At the HSE06 + spin-orbit coupling level, LaTaON2 (lanthanum tantalum oxynitride) in Fmmm shows a relaxation-time-normalized electrical conductivity of the undoped crystal at 900 K of 0.00098 ×10¹⁸ per Ω m s.
According to r²SCAN+rVV10 with HSE06 band edges, P63/mmc Mo2GaC(0001) on 4H SiC(0001)A (remark: this method failed a lab check: a barrier's change between two metals on one substrate) has a Schottky barrier Φn of 1.51 eV and a Schottky barrier Φp of 1.64 eV.
According to HSE06 + spin-orbit coupling, CuAu-I AlAs2Ga has an intrinsic Seebeck coefficient along the a axis at 900 K of -482 μV/K and an undoped thermopower at 900 K with ∇T along c of -392 μV/K.
According to r²SCAN with HSE06 band edges, K(i) in KP3Zn4 in R-3m (at the chemical potential limit most favorable to the defect) (remark: further charges may be stable) has a formation energy in the +1 charge state with the Fermi level at the valence band maximum of 2.55 eV and a formation energy in the 0 charge state with the Fermi level at the valence band maximum of 3.60 eV.
At the r²SCAN level, Ba3IrO9Ru2 in R-3m shows a maximum integrated spin magnetization within an atomic sphere of 1.08 μ_B.
At the r²SCAN+rVV10 level, Bi4S3Se3 in R3m shows a theoretical smallest direct band-gap energy Eg,dir of 0.64 eV.
According to r²SCAN, neutral V(W) in MnWO4 (manganese tungstate) in Cmcm (calculated in a cell of 36 atoms) (remark: not the ground state) has a net spin magnetization integrated over the cell of 26 μ_B and a maximum site-projected spin moment of 4.267 μ_B.
According to r²SCAN+rVV10, Cl6Rb2RhTl in Fm-3m has an energy above hull (E_hull) of 29 meV/atom, an energy of cohesion of 3.32 eV/atom, a crystallographic density Dx of 4.00 g/cc and an E_form (SOC) of -1.532 eV/atom.